DFT (r2SCAN) gives HfSnS4 (Cmmm, no. 65) a conventional cell volume (Z = 2) of 273.9 Å³. DFT-PBEsol gives Pb2BiNbO6 (P4/mmm, no. 123) a conventional cell volume of 149.8 Å³ and a number of formula units Z of 1. DFT (r2SCAN) gives Ba6Se4S (C2/m, no. 12) a conventional cell volume of 862.7 Å³, a number of formula units Z of 2 and a volume per atom of 39.21 Å³. MACE-MPA-0 (machine-learned potential) gives AlB2-type zirconium diboride (P6/mmm, no. 191) a conventional cell volume of 31.32 Å³, a number of atoms in the cell of 3 and a volume per atom of 10.44 Å³. SevenNet-0 (machine-learned potential) gives alpha-quartz SiO2 (P3121) a conventional cell volume of 120.4 Å³, a number of formula units Z of 3 and a volume per atom of 13.37 Å³. r²SCAN+rVV10 predicts that Ca2BiF (P4/nmm, no. 129) has a conventional cell volume of 190.8 Å³ and a number of formula units Z of 2. TM predicts that LaYV2O8 (I-4m2) has a conventional cell volume (24 atoms) of 342.3 Å³. HSE06+D3 predicts that AlGa3TeSeS2 (P1, no. 1) has a conventional cell volume (8 atoms) of 200.4 Å³ and a volume per atom of 25.05 Å³. DFT-PBEsol gives CaCN2 (P63/mmc) a conventional cell volume (Z = 2) of 114.6 Å³ and a volume per atom of 14.32 Å³. DFT-PBEsol gives Zr2HfSiO8 (I-4, no. 82) a conventional cell volume (24 atoms) of 253.2 Å³. DFT (LDA) gives MgGe3O4 (Amm2, no. 38) a conventional cell volume (16 atoms) of 218.6 Å³ and a volume per atom of 13.66 Å³. DFT (r2SCAN) predicts that ErScO2Te (P21/m, no. 11) has a conventional cell volume of 183.4 Å³, a number of atoms in the cell of 10 and a volume per atom of 18.34 Å³. DFT-PBEsol predicts that BaSc2Zn2 (Cmmm, no. 65) has a conventional cell volume of 256.6 Å³, a number of atoms in the cell of 10 and a volume per atom of 25.66 Å³. hybrid DFT (HSE06) gives NbCu2 (I4/mmm) a conventional cell volume (Z = 2) of 83.74 Å³. DFT (r2SCAN) gives BaFeTe3 (P-1) a conventional cell volume of 353.3 Å³ and a number of atoms in the cell of 10. vdW-DF3-opt2 predicts that AgBrCl (P21/m, no. 11) has a conventional cell volume of 153.3 Å³ and a number of formula units Z of 2. r²SCAN+SOC predicts that AuZn (P213, no. 198) has a conventional cell volume of 126.1 Å³, a number of atoms in the cell of 8 and a volume per atom of 15.76 Å³. DFT (r2SCAN) predicts that KNi3Pb5 (P6/mmm, no. 191) has a conventional cell volume of 232.2 Å³, a number of formula units Z of 1 and a volume per atom of 25.80 Å³. DFT-PBEsol predicts that Li4ZnTi8V4N17 (I4/m, no. 87) has a conventional cell volume of 599.1 Å³, a number of formula units Z of 2 and a volume per atom of 8.810 Å³. r²SCAN+rVV10 gives C6H8IN3O2 (P-1, no. 2) a conventional cell volume (Z = 2) of 420.8 Å³. r²SCAN+rVV10 predicts that Fr2Au2SeS (Amm2) has a conventional cell volume of 423.6 Å³ and a number of atoms in the cell of 12. DFT (r2SCAN) predicts that SrNb2Ir2 (I4/mmm, no. 139) has a conventional cell volume of 212.8 Å³ and a number of atoms in the cell of 10. r²SCAN+rVV10 predicts that Tl2Ag3InTe4 (Pmn21) has a conventional cell volume (20 atoms) of 590.2 Å³ and a volume per atom of 29.51 Å³. WC gives ZnLaAg2 (R-3m, no. 166) a conventional cell volume (hexagonal axes, 12 atoms) of 263.5 Å³. DFT (r2SCAN) predicts that Cu3AgSO (R3m, no. 160) has a conventional cell volume (hexagonal axes) of 296.5 Å³ and a number of formula units Z of 3. DFT-PBEsol predicts that KRuTeO6 (P312, no. 149) (remark: not the ground state) has a conventional cell volume of 139.9 Å³ and a number of atoms in the cell of 9. r²SCAN+U predicts that CaNi2O4 (C2/c, no. 15) has a conventional cell volume of 310.2 Å³ and a number of atoms in the cell of 28. LAK predicts that Ge3Si (P3m1, no. 156) has a conventional cell volume of 92.60 Å³, a number of formula units Z of 1 and a volume per atom of 23.15 Å³. hybrid DFT (HSE06) gives CaSe2 (C2/c, no. 15) a conventional cell volume of 312.5 Å³ and a number of formula units Z of 4. rev-vdW-DF2 predicts that lithium hydride (LiH) (R3m, no. 160) has a conventional cell volume (hexagonal axes, Z = 6) of 99.00 Å³ and a volume per atom of 8.250 Å³. DFT (r2SCAN) predicts that AgCuSn (I4/mmm) has a conventional cell volume (12 atoms) of 221.1 Å³. PET-OMAD-S (machine-learned potential) gives HfTiSi4 (C2/m, no. 12) a conventional cell volume of 178.7 Å³, a number of formula units Z of 2 and a volume per atom of 14.89 Å³.